DFT results

PBEsol+DMFT gives NiPd3Au2Zn2 (Fmmm) a largest local d moment surviving at long times in the paramagnet of 0.790 μB and a maximum instantaneous local moment of a d shell of 1.018 μB.
PBEsol+DMFT gives trigonal Ba3 O8 Rh2 Sr1 (No. 164) a largest local d moment surviving at long times in the paramagnet of 0.652 μB and a maximum instantaneous local moment of a d shell of 1.378 μB.
PBEsol+DMFT predicts that Va_V× (site 1 of 3) in monoclinic K1 S8 V5 (No. 12) (28-atom cell) has a largest local d moment surviving at long times in the paramagnet of 0.642 μB and a maximum instantaneous local moment of a d shell of 1.925 μB.
PBEsol+DMFT predicts that HfZrVTe6 (R3) has a largest local d moment surviving at long times in the paramagnet of 1.914 μB, a maximum instantaneous local moment of a d shell of 2.475 μB and a mass enhancement factor of 2.782.
PBEsol+DMFT predicts that tetragonal B2 Co2 La1 O3 Y2 (No. 139) (+0.5% biaxial strain in the (001) plane) has a largest local d moment surviving at long times in the paramagnet of 0.057 μB, a maximum instantaneous local moment of a d shell of 1.342 μB and a mass enhancement factor of 1.104.
PBEsol+DMFT gives Sc2HfTiRu2Co2 (P4mm) a largest local d moment surviving at long times in the paramagnet of 0.267 μB, a maximum instantaneous local moment of a d shell of 1.577 μB and a mass enhancement factor of 1.423.
PBEsol+DMFT gives Ga_Ni in rhombohedral Co2 Fe1 Ni1 (No. 160) (25% Ga) a largest local d moment surviving at long times in the paramagnet of 1.568 μB and a maximum instantaneous local moment of a d shell of 2.282 μB.
PBEsol+DMFT gives CsCl-type ruthenium monosilicide (No. 221) (-2.4% uniaxial strain along [111]) a largest local d moment surviving at long times in the paramagnet of 0.000 μB, a maximum instantaneous local moment of a d shell of 1.396 μB and a mass enhancement factor of 1.057.
PBEsol+DMFT predicts that Bi_W in orthorhombic Mo1 Re1 S8 W2 (No. 44) (1 in 4) has a largest local d moment surviving at long times in the paramagnet of 0.147 μB and a maximum instantaneous local moment of a d shell of 1.740 μB.
PBEsol+DMFT predicts that rhombohedral Ag1 Cu3 In2 Ni2 (No. 160) has a largest local d moment surviving at long times in the paramagnet of 0.139 μB, a maximum instantaneous local moment of a d shell of 0.976 μB and a mass enhancement factor of 1.439.
PBEsol+DMFT gives LuTiSbO6 (P312) a largest local d moment surviving at long times in the paramagnet of 0.000 μB and a maximum instantaneous local moment of a d shell of 1.146 μB.
PBEsol+DMFT predicts that rhombohedral Co1 O6 Pb2 Te1 (No. 148) (+2.4% uniaxial strain along [0001]) has a largest local d moment surviving at long times in the paramagnet of 2.858 μB and a maximum instantaneous local moment of a d shell of 2.885 μB.
PBEsol+DMFT gives Ir3Fe (Cmcm) (-1% biaxial strain in the (001) plane) a largest local d moment surviving at long times in the paramagnet of 0.905 μB, a maximum instantaneous local moment of a d shell of 2.062 μB and a mass enhancement factor of 1.446.
PBEsol+DMFT predicts that a (100) film of CuNb2O6 (about 11 Å thick (on the ordered crystal's own axes), with Se for the outermost O) has a largest local d moment surviving at long times in the paramagnet of 0.852 μB and a maximum instantaneous local moment of a d shell of 1.470 μB.
PBEsol+DMFT gives Ti3S4Se2 (Cm) a largest local d moment surviving at long times in the paramagnet of 0.053 μB, a maximum instantaneous local moment of a d shell of 1.457 μB and a mass enhancement factor of 1.081.
PBEsol+DMFT gives CuF2 (P42/mnm) a largest local d moment surviving at long times in the paramagnet of 0.965 μB and a maximum instantaneous local moment of a d shell of 0.983 μB.
PBEsol+DMFT gives monoclinic C₁₄H₂₀CuF₁₂N₂O₂ (No. 13) a largest local d moment surviving at long times in the paramagnet of 0.785 μB and a maximum instantaneous local moment of a d shell of 0.901 μB.
PBEsol+DMFT gives tetragonal Cr1 N1 Ti1 (No. 129) a largest local d moment surviving at long times in the paramagnet of 0.238 μB, a maximum instantaneous local moment of a d shell of 1.952 μB and a mass enhancement factor of 1.290.
PBEsol+DMFT predicts that monoclinic Cr7 Se8 (No. 12) has a largest local d moment surviving at long times in the paramagnet of 3.642 μB and a maximum instantaneous local moment of a d shell of 3.831 μB.
PBEsol+DMFT gives FeB-type titanium monosilicide (No. 62) a largest local d moment surviving at long times in the paramagnet of 0.000 μB, a maximum instantaneous local moment of a d shell of 1.638 μB and a mass enhancement factor of 1.137.
PBEsol+DMFT predicts that hexagonal Cr1 P1 Ti1 (No. 189) (+1.6% biaxial strain in the (0001) plane) has a largest local d moment surviving at long times in the paramagnet of 0.248 μB, a maximum instantaneous local moment of a d shell of 1.930 μB and a mass enhancement factor of 1.285.
PBEsol+DMFT gives the (100) face of orthorhombic sodium nickel oxide (NaNiO₂) (No. 59) (8.4 Å film) a largest local d moment surviving at long times in the paramagnet of 1.852 μB and a maximum instantaneous local moment of a d shell of 1.896 μB.
PBEsol+DMFT predicts that monoclinic Cr1 S6 Sb2 (No. 12) has a largest local d moment surviving at long times in the paramagnet of 2.869 μB and a maximum instantaneous local moment of a d shell of 3.153 μB.
PBEsol+DMFT predicts that FeB2 (P63/mmc) has a largest local d moment surviving at long times in the paramagnet of 0.213 μB, a maximum instantaneous local moment of a d shell of 1.695 μB and a mass enhancement factor of 1.334.
PBEsol+DMFT gives rhombohedral Ga1 Ni1 Sb1 (No. 166) a largest local d moment surviving at long times in the paramagnet of 0.044 μB, a maximum instantaneous local moment of a d shell of 0.963 μB and a mass enhancement factor of 1.117.
PBEsol+DMFT predicts that Zr4FeCo (I422) has a largest local d moment surviving at long times in the paramagnet of 0.234 μB, a maximum instantaneous local moment of a d shell of 1.757 μB and a mass enhancement factor of 1.139.
PBEsol+DMFT predicts that AuCo2Sn2 (Pmma) has a largest local d moment surviving at long times in the paramagnet of 0.308 μB, a maximum instantaneous local moment of a d shell of 1.413 μB and a mass enhancement factor of 1.528.
PBEsol+DMFT gives WNi3 (P63/mmc) (on the lattice of WIr3) a largest local d moment surviving at long times in the paramagnet of 0.082 μB, a maximum instantaneous local moment of a d shell of 1.076 μB and a mass enhancement factor of 1.345.
PBEsol+DMFT predicts that tetragonal Hf1 Nb2 Pt1 (No. 131) has a largest local d moment surviving at long times in the paramagnet of 0.118 μB, a maximum instantaneous local moment of a d shell of 1.739 μB and a mass enhancement factor of 1.085.
PBEsol+DMFT predicts that tetragonal Al3 Fe1 Rh2 (No. 123) has a largest local d moment surviving at long times in the paramagnet of 0.426 μB, a maximum instantaneous local moment of a d shell of 1.663 μB and a mass enhancement factor of 1.443.
PBEsol+DMFT predicts that CoAu2CuBi2 (C2/m) has a largest local d moment surviving at long times in the paramagnet of 0.772 μB, a maximum instantaneous local moment of a d shell of 1.535 μB and a mass enhancement factor of 2.002.
PBEsol+DMFT predicts that orthorhombic Hg1 Mn3 S3 Te1 (No. 25) (remark: not the ground state) has a largest local d moment surviving at long times in the paramagnet of 4.800 μB and a maximum instantaneous local moment of a d shell of 4.821 μB.